Simulation summary

r2SCAN meta-GGA predicts that HfPdSi [Pnma, #62] has a bulk elastic modulus of 183 GPa.
r2SCAN+rVV10 gives a neutral Se vacancy in orthorhombic silicon(IV) selenide (in the selenium-rich limit) a defect formation energy of 2.18 eV.
r2SCAN+rVV10 gives Ba$_2$AgGaN [P2$_1$/m, #11] an EFG tensor eigenvalue V$_{zz}$ for Ag of 13.1 ×10²¹ V/m², an asymmetry parameter of the electric field gradient at Ag of 0.22, an EFG tensor eigenvalue V$_{zz}$ for Ga of -17.1 ×10²¹ V/m², an asymmetry parameter of the electric field gradient at Ga of 0.37, a Ga quadrupolar coupling constant C$_Q$ (absolute value) of 70.9 MHz and a frequency of the uppermost Ga NQR line of 36.3 MHz.
GGA-PBEsol predicts that the (11$\bar{2}$0) facet of TaNbInC [P$\bar{6}$m2, #187] (4.7 Å slab) has a D(E) averaged from about 0.2 eV below to about 0.2 eV above E$_F$ of 0.517 states/eV per atom.
LC-ωPBE gives Sr$_4$Te$_3$ [R$\bar{3}$m, #166] (pressure: 0.5 GPa) a V/N of 40.0 Å^3/atom.
r2SCAN+U predicts that K$_4$NiO$_4$ [P4$_2$/nmc, #137] has an electron DOS effective mass of 12 m₀, a conduction-band effective DOS at 300 K of 1.1e+21 cm⁻³, a CB1–CB2 separation within the CBM spin channel of 0.90 eV, an effective hole mass for density of states calculations of 22 m₀, an effective density of states in the valence band at 300 K of 2.6e+21 cm⁻³ and an E(VB) − E(VB−1) in the spin channel of the valence-band maximum of 0.15 eV.
r2SCAN+rVV10 predicts that Tl(0001) on CaSnO3(001) (orthorhombic perovskite structure) (remark: this method failed a lab check: a work of adhesion's change between two substrates) has an ideal work of separation of 0.800 J m⁻², a metal–substrate work of adhesion W$_a$ (not exceeding 2σ_metal) of 0.797 J m⁻² and a contact angle of 45.6 deg.
r2SCAN meta-GGA predicts that Er$_3$NiAl$_3$Ge$_2$ [P$\bar{6}$2m, #189] has an occupation n_5d per Er atom of 2.3, an Er 5d-band center vs. E$_F$ (occupied states) of -2.81 eV, an occupation n_3d per Ni atom of 8.8, a Ni 3d-band center vs. E$_F$ (occupied states) of -2.45 eV, an occupation n_3p per Al atom of 2.2 and an Al 3p-band center vs. E$_F$ (occupied states) of -3.64 eV.
r2SCAN meta-GGA gives Ca$_8$Zn$_2$Al [Immm, #71] a shear modulus of 11.8 GPa, a Young's modulus of elasticity of 30.5 GPa, a Poisson's ratio σ of 0.29, a mass density of 2.29 g cm⁻³ and a bulk modulus B of 24.4 GPa.
HSEsol predicts that rock salt indium monoarsenide [Fm$\bar{3}$m, #225] (lattice fixed to that of InP) has a theoretical band gap E$_g$ of 0.00 eV. Experimentally, unstrained InAs (zinc blende, F-43m) has a band gap of 0.36 eV.
r2SCAN meta-GGA predicts that Zn$_4$MnS$_5$ [P3m1, #156] (calculated at 600 K) has a κ$_L$ ∥ a (within one 100 nm grain) of 4.5 W/mK, a single-grain lattice thermal conductivity κ$_l$ (b axis, 100 nm grain) of 4.5 W/mK and a lattice thermal conductivity κ$_L$ of an individual 100 nm crystallite along the c axis of 3.1 W/mK.
r2SCAN meta-GGA gives La2AuAl7 [P-4m2] a real relative permittivity (n² − k²) at 633 nm of -4.6 and an imaginary permittivity ε″ at 633 nm of 31.
r2SCAN + spin-orbit coupling predicts that RaTiO$_3$ [Pm$\bar{3}$m, #221] has a valence-band spin-orbit splitting Δ$_{SO}$ of 0.46 eV, a spin-orbit-induced spin splitting in the valence band of 0.00 meV, a linear-in-k valence-band spin-splitting parameter of 0.00 eV Å, a spin-orbit split-off energy of the conduction band of 0.036 eV and a spin-splitting energy ΔE (CB) of 0.00 meV.
r2SCAN+rVV10 predicts that Ba$_2$BiAlS$_5$ [Pnma, #62] has an occupation n_5p per Ba atom of 6.0, a barycentre of the filled part of the Ba 5p band referenced to the valence band edge E$_v$ of -11.66 eV, an occupation n_6s per Bi atom of 1.9, a barycentre of the filled part of the Bi 6s band referenced to the valence band edge E$_v$ of -9.57 eV, an occupation n_6p per Bi atom of 2.2 and an occupation n_3p per Al atom of 1.8.
r2SCAN+rVV10 gives 1T-TiSeS [P3m1, #156] a V/N of 20.7 Å^3/atom.
r2SCAN meta-GGA gives Mg$_3$Zr$_8$N$_{11}$ [R$\bar{3}$m, #166] a bulk elastic modulus of 218 GPa.